Calculated properties

1. FrKLiAuTe2 (space group P3m1): r2SCAN meta-GGA conventional cell volume 208.8 Å³, number of formula units Z 1, volume per atom 34.80 Å³
2. triclinic IrNa4O5 (space group P-1): r2SCAN meta-GGA conventional cell volume 235.8 Å³, number of atoms in the cell 20
3. monoclinic TiSi3O8 (space group C2/m): PET-OMAD-S (machine-learned potential) conventional cell volume (24 atoms) 202.8 Å³
4. A-type Y2O3: PET-OMat-S (machine-learned potential) conventional cell volume 68.74 Å³, number of atoms in the cell 5
5. orthorhombic Be2Ir6Sr2NaB4 (space group Fddd): r2SCAN meta-GGA conventional cell volume 1865 Å³, number of formula units Z 8, volume per atom 15.54 Å³
6. α-Al2O3: DFT (PBE) conventional cell volume (hexagonal axes) 263.8 Å³, number of atoms in the cell 30
7. AlN (space group Fm-3m): revPBE+D3(BJ) conventional cell volume 63.92 Å³, number of formula units Z 4
8. orthorhombic Pt7Ge2B2 (space group Cmmm): r2SCAN meta-GGA conventional cell volume 321.4 Å³, number of atoms in the cell 22
9. Sc2ZnGa (space group Fm-3m): r2SCAN meta-GGA conventional cell volume (16 atoms) 295.5 Å³
10. hexagonal CuSrSb (space group P63/mmc): MACE-MPA-0 (machine-learned potential) conventional cell volume (6 atoms) 158.1 Å³, volume per atom 26.34 Å³
11. tetragonal Ni6CoFe7 (space group P4/mmm): MACE-MPA-0 (machine-learned potential) conventional cell volume 159.9 Å³, number of atoms in the cell 14, volume per atom 11.42 Å³
12. rock-salt LaTe (space group Fm-3m): optB86b-vdW conventional cell volume 267.0 Å³, number of formula units Z 4, volume per atom 33.37 Å³